According to WC, Nb3TaTi4 (P4/mmm) (on the lattice of Nb3TaMo4) has a mean density of states in a window of roughly ±0.2 eV centred on E$_F$ of 1.878 states/eV per atom.
At the vdW-DF-cx level, the (101) facet of BaSc$_2$As$_2$ (barium scandium arsenide) (I4/mmm, No. 139) (4.2 Å thick film) shows a mean density of states in a window of roughly ±0.2 eV centred on E$_F$ of 1.666 states/eV per atom.
According to r²SCAN, a film, in (001) orientation, of ordered Ba$_{0.5}$Sr$_{0.5}$ (~10 Å thick) has a mean density of states in a window of roughly ±0.2 eV centred on E$_F$ of 1.494 states/eV per atom.
According to PBEsol, Hf2BSe (P63/mmc) (on the lattice of Hf2CSe) has a mean density of states in a window of roughly ±0.2 eV centred on E$_F$ of 0.426 states/eV per atom.
According to HSEsol, Mg$_2$Pd$_3$Sb (magnesium palladium antimonide) (P$\bar{3}$m1, No. 164) (under biaxial strain of -2.4% in the (0001) plane) has a mean density of states in a window of roughly ±0.2 eV centred on E$_F$ of 0.286 states/eV per atom, a total energy per atom referenced to zero strain of 14.25 meV/atom and an average in-plane stress (tensile positive) of -6.095 GPa.
At the LDA+U+SOC level, Hf2PdAg (P4/mmm) (on the lattice of Lu2PdAg) shows a mean density of states in a window of roughly ±0.2 eV centred on E$_F$ of 1.128 states/eV per atom.
At the mBEEF level, LaY$_2$B$_6$ (lanthanum yttrium boride) (R$\bar{3}$m, No. 166) (under biaxial strain of +3% in the (0001) plane, other dimensions fixed) shows a mean density of states in a window of roughly ±0.2 eV centred on E$_F$ of 0.425 states/eV per atom and an average in-plane stress (tensile positive) of 6.659 GPa.
According to PBEsol, an ordered Sr$_{0.5}$Ca$_{0.5}$NbO$_3$(100) slab (I$\bar{4}$2m, No. 121) (5.6 Å thick film) has a mean density of states in a window of roughly ±0.2 eV centred on E$_F$ of 0.506 states/eV per atom.
At the r²SCAN level, the (110) surface of Ta2Sn (I4/mmm) (10.0 Å film) shows a mean density of states in a window of roughly ±0.2 eV centred on E$_F$ of 1.075 states/eV per atom.
According to PBEsol, intermetallic Co$_3$NiAl$_2$ (Cm, No. 8) (under biaxial strain of +0.8% in the (100) plane) has a mean density of states in a window of roughly ±0.2 eV centred on E$_F$ of 1.095 states/eV per atom, a spin polarization near E$_F$ of -38.27 %, a maximum local spin moment of 1.091 μ_B, a total energy per atom referenced to zero strain of 0.274 meV/atom and an average in-plane stress (tensile positive) of 0.467 GPa.
According to vdW-DF-C09, Y$_2$Au$_3$Si (yttrium gold silicide) (Pmm2, No. 25) (under biaxial strain of +1% in the (100) plane) has a mean density of states in a window of roughly ±0.2 eV centred on E$_F$ of 0.469 states/eV per atom.
At the r2SCAN+SOC level, Sc2CuGa3 (P3m1) (on the lattice of Sc2AuGa3) shows a mean density of states in a window of roughly ±0.2 eV centred on E$_F$ of 0.200 states/eV per atom.
At the LDA level, NiSiP (F$\bar{4}$3m, No. 216) (cell parameters taken from NiAlP) shows a mean density of states in a window of roughly ±0.2 eV centred on E$_F$ of 0.575 states/eV per atom, a mean Fermi speed of 5.310 10⁵ m/s and a maximum local spin moment of 0.000 μ_B.
At the WC level, intermetallic WIrNi$_4$ (F$\bar{4}$3m, No. 216) (under biaxial strain of -1.5% in the (001) plane) shows a mean density of states in a window of roughly ±0.2 eV centred on E$_F$ of 1.037 states/eV per atom.
At the WC level, ordered Mo$_{0.5}$W$_{0.5}$Ge$_2$ (Cmmm, No. 65) (at 3 GPa) shows a mean density of states in a window of roughly ±0.2 eV centred on E$_F$ of 0.260 states/eV per atom.
At the LDA level, an intermetallic CoPt(001) slab (P4/nmm, No. 129) (7.2 Å thick film) shows a mean density of states in a window of roughly ±0.2 eV centred on E$_F$ of 1.266 states/eV per atom, a spin polarization near E$_F$ of -45.35 % and a maximum local spin moment of 1.757 μ_B.